DFT results

Within DFT (r2SCAN), Nb3Sr4O10 in Pbca, orthorhombic (wavelength: 633, thickness: 10) is found to have a polarised reflectance contrast ΔR at 633 nm of 25 points, a spectrally averaged (400–700 nm) volume-normalised absorption of a small nanosphere in water of 5.6 μm² per μm³, a spectrally averaged (700–1350 nm) volume-normalised absorption of a small nanosphere in water of 49.2 μm² per μm³ and a mean imaginary relative permittivity ε″ due to interband transitions in the 800–2500 nm range of 9.6.